| formula | symmetry | method | result |
|---|---|---|---|
| tungsten nitride WN2 | Pn-3m, #224 | r2SCAN meta-GGA | cell volume (Z = 2) 79.62 Å³ |
| Zn6SeTe5 | P3m1, #156 | vdW-DF-cx | cell volume 329.1 Å³; number of atoms in the cell 12 |
| tungsten molybdenum nitride WMoN2 | P3m1, #156 | PET-OMAD-S (machine-learned potential) | cell volume 79.45 Å³; number of formula units Z 2 |
| Ga2SiTe | P-4m2 | HSE06 hybrid DFT | cell volume (Z = 1) 103.6 Å³; volume per atom 25.90 Å³ |
| V2GeC | P63/mmc | RPBE | cell volume 97.36 Å³; number of atoms in the cell 8 |
| CrRuIrGa intermetallic | R3m, #160 | DFT (PBEsol) | cell volume (hexagonal axes) 159.0 Å³; number of atoms in the cell 12 |
| CuBiOTe | P4/nmm, #129 | DFT (PBEsol) | cell volume 151.7 Å³; number of formula units Z 2 |
| calcium iridium arsenide CaIrAs | Pnma, #62 | r2SCAN meta-GGA | cell volume (12 atoms) 222.6 Å³; volume per atom 18.55 Å³ |
| LaSeS | P21/c, #14 | r2SCAN meta-GGA | cell volume (Z = 4) 295.6 Å³; volume per atom 24.63 Å³ |
| CaU2N4 | R-3m | r2SCAN meta-GGA | cell volume (hexagonal axes) 342.3 Å³; number of atoms in the cell 21 |
| cerium nickel germanide CeNi2Ge2 | I4/mmm, #139 | SevenNet-0 (machine-learned potential) | cell volume 167.1 Å³; number of formula units Z 2 |
| RbScTe2 | P63/mmc | r2SCAN+D3(BJ) | cell volume 268.0 Å³; number of atoms in the cell 8 |
| CaPdCd | Pnma | r2SCAN meta-GGA | cell volume 267.8 Å³; number of formula units Z 4 |
| Re5Al intermetallic | Cmmm, #65 | SevenNet-l3i5 (machine-learned potential) | cell volume (Z = 2) 180.2 Å³ |
| Hg4SeSTe2 | C2, #5 | optPBE-vdW | cell volume (16 atoms) 530.8 Å³ |
| KNaLiVSe4 | I-4, #82 | r2SCAN meta-GGA | cell volume 439.6 Å³; number of formula units Z 2 |
| SbGe2BiSe5 | P3m1, #156 | rVV10 | cell volume (9 atoms) 244.9 Å³ |
| FeCo3Pd3 intermetallic | Imm2, #44 | EAM (force field) | cell volume 181.3 Å³; number of atoms in the cell 14; volume per atom 12.95 Å³ |
| Ra2P2PoS5 | P1, #1 | r2SCAN+D4 | cell volume (Z = 2) 583.2 Å³ |
| Hf2ZrTi2N5 | Imm2 | MACE-MPA-0 (machine-learned potential) | cell volume 221.4 Å³; number of formula units Z 2; volume per atom 11.07 Å³ |
| EuPdIn | P-62m | r2SCAN meta-GGA | cell volume (Z = 3) 212.0 Å³ |
| lead tantalum germanide PbTaGe2 | Pmm2, #25 | PET-OMAD-S (machine-learned potential) | cell volume (4 atoms) 100.1 Å³ |
| VRhCd2 intermetallic | Fm-3m, #225 | MACE-MPA-0 (machine-learned potential) | cell volume 280.2 Å³; number of formula units Z 4 |
| beryllium manganese aluminum oxide BeMnAl2O6 | Pnma, #62 | HSE06 hybrid DFT | cell volume 336.0 Å³; number of atoms in the cell 40 |